With r²SCAN+U+rVV10, we obtain for VO(H2PO2)2·H2O (space group C2/c) a magnetization M of 0.07 μB/atom. Calculations on epsilon-vanadyl phosphate (space group Cc) with r2SCAN (remark: signs depend on the cell's orientation) yield a piezoelectric stress coefficient e11 of 0.25 C/m2, a piezoelectric stress coefficient e12 of -0.05 C/m2, a piezoelectric stress coefficient e13 of 0.16 C/m2, a piezoelectric stress coefficient e15 of 0.36 C/m2, a piezoelectric stress coefficient e24 of 0.04 C/m2 and a piezoelectric stress coefficient e26 of 0.01 C/m2. Calculations on Cl on O's site in C4H12CaO10 (space group P-1) (site 2i at 0.3 0.14 0.4, in equilibrium with the phases into which the crystal would decompose) with r²SCAN+rVV10 with HSE06 band edges yield a formation energy ΔE_f with the Fermi level at the center of the bandgap of 1.67 eV. With PBE, we obtain for LBO (lithium triborate) a formation energy of -2.41 eV/atom. Measurements on it find a formation enthalpy of -1113.7 kcal/mol for Li2B6O10 (polycrystal, 298 K, solution calorimetry). Calculations on Ra3CaU2O9 (space group P-3m1) with HSE06 yield a calculated E_g of 3.88 eV. With r2SCAN, we obtain for Ba4PdTi2O10 (space group Cmce) (at 300 K) a median heat-carrier MFP of 11 nm, a median speed of heat-carrying phonons of 2.4 km s⁻¹ and a median τ of heat-carrying phonons of 4.8 ps. Calculations on Sc2Al3SiGe (space group P-1) ((001) plane strained biaxially by +4.5%) with HSE06 yield a mean density of states in a window of roughly ±0.4 eV centred on E_F of 0.270 states/eV per atom. With r²SCAN+rVV10 with HSE06 band edges, we obtain for a tungsten carbide (10-10) (P-6m2) contact on CaAgP(10-10) (P-62m) (remark: this method failed a lab check: a barrier's change between two metals on one substrate) a Schottky barrier Φ_n of -0.266 eV and a Schottky barrier Φ_p of 0.408 eV. With CAM-B3LYP, we obtain for KCu4AsS4 (space group P2_1) (single point on the r2SCAN geometry) a calculated E_g of 5.02 eV. With r²SCAN shifted to the HSE06 gap, we obtain for ordered Zr0.5Ti0.5O2 (space group P2_1/c) a long-wavelength refractive index of 2.25, an ε_inf of 5.07, a RI at 589 nm of 2.33, a long-wavelength birefringence of 0.138, a 589 nm birefringence of 0.145 and an Abbe number of 21. Experimentally, Zr0.5Ti0.5O2 (Pbcn) has a refractive index of 2.2 (film, at 500 nm). Calculations on titanium dioxide (112) (I4_1/amd)/TiP2S6(100) (Fdd2) with r²SCAN+rVV10 yield a work per unit area to separate the interface into two free surfaces of 0.24 J/m², a closest atomic contact across the interface of 1.61 Å and an interface dipole barrier of -0.49 eV. With PBEsol, we obtain for V4CrNi (space group P4/mmm) a softest optical mode frequency at q = 0 (negative if unstable) of 108.3 cm⁻¹. Calculations on LiMnVF6 (space group P321) with r²SCAN+U yield a u_rms,∥c(Li, 298 K) of 0.139 Å, an rms vibrational amplitude of lithium in a direction perpendicular to c at 298 K of 0.113 Å, a u_rms,∥c(Mn, 298 K) of 0.083 Å, an rms vibrational amplitude of manganese in a direction perpendicular to c at 298 K of 0.090 Å, a u_rms,∥c(V, 298 K) of 0.077 Å and an rms vibrational amplitude of vanadium in a direction perpendicular to c at 298 K of 0.078 Å. With HSE06, we obtain for Ca3LuTi4O12 (space group Pm) a calculated E_g of 0.00 eV. With r²SCAN+rVV10 on a learned potential's paths, we obtain for migration of the Ag interstitial in chalcopyrite silver aluminum telluride (ion charge: 1, path: the easiest) a migration energy barrier of 0.16 eV. With HSE06+BSE, we obtain for CaMoO4 (space group I41/amd) a ground-state direct-exciton binding energy of 2.067 eV, an excitation energy of the lowest-lying bright excitonic state of 3.510 eV and a BSE refractive index at 589 nm of 1.930. When CaMoO4 (powellite, tetragonal, I41/a) is measured, the refractive index is 1.974 (at 589 nm).